{"formula": "CeAg3Br2Cl6", "sg": "C2/m", "xc": "r2SCAN+rVV10", "states at the Fermi level [per eV per atom]": 0.58}
{"formula": "LaFe2Ga2C", "sg": "P4/mmm", "xc": "r2SCAN meta-GGA", "net magnetic moment [μB per atom]": 0.0}
{"formula": "Na2HgS2", "sg": "Pbca", "xc": "r2SCAN shifted to the HSE06 gap", "onset of direct absorption at 1 per μm [eV]": 3.64, "calculated onset above band gap [eV]": 0.35, "onset of direct absorption at 10 per μm [eV]": 4.04, "direct absorption at 589 nm [per μm]": 0.00, "efficiency of an ideal solar cell 0.5 μm thick by direct absorption [%]": 1.0}
{"formula": "Mg6Ge2Si", "sg": "Immm", "xc": "HSE06 + spin-orbit coupling", "undoped Seebeck coefficient (300 K) [μV/K]": -199, "undoped Seebeck coefficient (600 K) [μV/K]": -76, "undoped Seebeck coefficient (900 K) [μV/K]": -46}
{"formula": "B1 lead sulphide", "xc": "r2SCAN+rVV10", "shear modulus [GPa]": 33.1, "Young's modulus [GPa]": 84.2, "Poisson ratio": 0.27, "density [g/cm³]": 7.58, "hydrostatic bulk modulus [GPa]": 60.8, "universal anisotropy index": 1.9, "measured": "shear modulus 31.9 GPa (galena, 298 K, isotropic average), Young's modulus 84 GPa (cubic, polycrystal, 293 K), Poisson's ratio 0.28 (rock salt, ultrasonic sound velocity), density 7.6 g/cm³ (rock salt, 300 K), bulk modulus 62 GPa (cubic, polycrystal, 293 K)"}
{"formula": "Y2Rh12P7", "sg": "P-3", "xc": "r2SCAN meta-GGA", "remark": "metallic, and in good metals electrons carry most of the heat", "bulk over shear modulus": 2.62, "longitudinal sound speed [km/s]": 5.99, "transverse sound speed [km/s]": 3.01, "mean sound speed [km/s]": 3.38, "Debye temperature [K]": 413, "minimum lattice thermal conductivity [W/(m K)]": 1.1}
{"formula": "BiCuZrS4", "sg": "Imma", "xc": "r2SCAN + spin-orbit coupling", "remark": "The undoped crystal's own electrons and holes change the coefficient by 10 μV/K or more up to 10¹⁹ per cm³ at 600 K and up to 10²⁰ at 900 K, and the second set's often at heavier doping and lower temperature too. Those values, of which some even have their sign reversed, hang on the gap, and on giving electrons and holes the same relaxation time. r2SCAN usually makes a gap too narrow. HSE06 gives these bands a gap of 0.87 eV", "undoped conductivity over relaxation time (300 K) [×10¹⁸ per Ω m s]": 0.00064, "undoped conductivity over relaxation time (600 K) [×10¹⁸ per Ω m s]": 0.084, "undoped conductivity over relaxation time (900 K) [×10¹⁸ per Ω m s]": 0.58}
{"formula": "ZrRh2Li", "sg": "P4/mmm", "xc": "DFT (PBEsol)", "remark": "without LO-TO splitting", "highest zone-center phonon frequency [cm⁻¹]": 456}
{"formula": "CeFe(PO4)2", "sg": "P-3", "xc": "HSE06 hybrid DFT", "sizes of the largest moments within atomic spheres (Fe) [μB]": 4.12, "sizes of the largest moments within atomic spheres (Ce) [μB]": 0.97}
{"formula": "non-crystalline silicon boron oxide (B/(Si+B) = 0.47)", "xc": "r2SCAN+rVV10", "remark": "a learned potential made the glass; the cells have voids", "harmonic heat capacity (100 K) [J/(g K)]": 0.297, "harmonic heat capacity (150 K) [J/(g K)]": 0.445, "harmonic heat capacity (200 K) [J/(g K)]": 0.575, "harmonic heat capacity (250 K) [J/(g K)]": 0.689, "harmonic heat capacity (300 K) [J/(g K)]": 0.788, "harmonic heat capacity (400 K) [J/(g K)]": 0.947}
{"formula": "V4Cr3", "sg": "Cm", "xc": "r2SCAN meta-GGA", "formation energy [eV per atom]": 0.0}
{"formula": "Ti2Sn3S4Se6", "sg": "P3m1", "xc": "HSE06+D3(BJ)", "calculated band gap [eV]": 0.4}